Simulation summary

| formula | symmetry | theory | result |
|---|---|---|---|
| N2 Pb1 Zr1 | No. 156 | DFT (LDA) | unit-cell volume (4 atoms) 76.91 Å³; volume per atom 19.23 Å³ |
| Ir1 Mn1 V1 | No. 194 | SevenNet-0 (machine-learned potential) | unit cell volume (6 atoms) 76.55 Å³; volume per atom 12.76 Å³ |
| Cs2SiSbP | P-1 | r2SCAN+rVV10 | cell volume 361.9 Å³; number of formula units Z 2; volume per atom 36.19 Å³ |
| Mg2 Si1 | No. 225 | DFT (PBEsol) | cell volume 252.9 Å³; number of atoms in the cell 12 |
| Al1 Li2 Pd1 | No. 216 | PET-OMAD-S (machine-learned potential) | volume of the unit cell (16 atoms) 219.7 Å³ |
| Cs2RbCuO2 | P42/mnm | r2SCAN+rVV10 | cell volume V (Z = 2) 309.7 Å³; volume per atom 25.81 Å³ |
| lonsdaleite Si | - | rev-vdW-DF2 | unit-cell volume (4 atoms) 81.14 Å³ |
| Ba1 Sb1 | No. 2 | DFT (PBEsol) | unit cell volume (Z = 2) 152.5 Å³ |
| cubic SrCoO₃ | - | SevenNet-l3i5 (machine-learned potential) | cell volume (5 atoms) 57.82 Å³; volume per atom 11.56 Å³ |
| Al16 Ga8 In7 Mo1 O48 | No. 5 | DFT (r2SCAN) | unit cell volume 1848 Å³; number of atoms in the cell 160 |
| Al2 Mg1 N4 Si1 | No. 7 | DFT (r2SCAN) | volume of the conventional unit cell (16 atoms) 167.8 Å³ |
| ordered Ga₀.₂Al₀.₈Sb | No. 82 | PET-OMAD-S+D3(BJ) (machine-learned potential) | conventional cell volume (20 atoms) 561.3 Å³ |
| Nd11 S8 Se8 | No. 81 | DFT (r2SCAN) | cell volume V (Z = 1) 676.9 Å³ |
| Ca1 Na2 O4 Si1 | No. 198 | DFT (r2SCAN) | unit-cell volume 409.6 Å³; number of formula units Z 4 |
| orthorhombic PrGaO₃ | - | DFT (r2SCAN) | unit-cell volume (Z = 4) 233.8 Å³ |
| trigonal K₃NaSe₂O₈ | - | MACE-MPA-0 (machine-learned potential) | cell volume 236.8 Å³; number of formula units Z 1; volume per atom 16.92 Å³ |
| As2 Se2 Si1 Zn3 | No. 115 | r2SCAN+rVV10 | conventional cell volume 174.6 Å³; number of atoms in the cell 8; volume per atom 21.83 Å³ |
| Cu2 O2 Sc1 Se2 Y1 | No. 99 | MACE-MPA-0 (machine-learned potential) | volume of the conventional unit cell 131.3 Å³; number of formula units Z 1; volume per atom 16.41 Å³ |
| Hg1 S3 Te2 Zn4 | No. 44 | vdW-DF-C09 | volume of the unit cell 485.6 Å³; number of formula units Z 2; volume per atom 24.28 Å³ |
| Nb4 Ti1 | No. 166 | hybrid DFT (HSE06) | conventional cell volume (hexagonal axes) 265.4 Å³; number of formula units Z 3 |
| gamma2-Mn5Al8 | R3m | DFT (r2SCAN) | cell volume V (hexagonal axes, Z = 6) 1129 Å³ |
| Mg1 Pb1 S3 Sn1 | No. 156 | DFT (PBEsol) | unit cell volume 134.3 Å³; number of atoms in the cell 6 |
| Rb4PaO5 | I4 | DFT (r2SCAN) | unit cell volume (Z = 2) 425.8 Å³; volume per atom 21.29 Å³ |
| LaMgAg4In2 | R-3m | DFT (r2SCAN) | conventional cell volume (hexagonal axes, 24 atoms) 520.3 Å³ |
| CrAs2 | Cmc21 | DFT (PBEsol) | unit cell volume 179.5 Å³; number of formula units Z 4 |
| Cu3 Si1 Te3 | No. 148 | DFT (r2SCAN) | volume of the unit cell (hexagonal axes, Z = 6) 1212 Å³ |
| Ag1 F12 Mn3 Rb2 | No. 166 | PBE+U | unit cell volume (hexagonal axes, Z = 3) 892.6 Å³ |
| Np1 S8 Ti4 | No. 166 | DFT (r2SCAN) | conventional cell volume (hexagonal axes) 810.8 Å³; number of formula units Z 3; volume per atom 20.79 Å³ |
| half-Heusler TiFeSb | - | DFT (r2SCAN) | unit cell volume 215.8 Å³; number of formula units Z 4 |
| Ag1 K1 O2 | No. 15 | hybrid DFT (HSE06) | unit-cell volume 321.3 Å³; number of atoms in the cell 16 |
| Cu2 O1 | No. 224 | SevenNet-l3i5 (machine-learned potential) | cell volume V (6 atoms) 78.39 Å³ |
| Al3 As3 Ga1 Sb1 | No. 160 | DFT (LDA) | unit cell volume (hexagonal axes) 570.1 Å³; number of formula units Z 3 |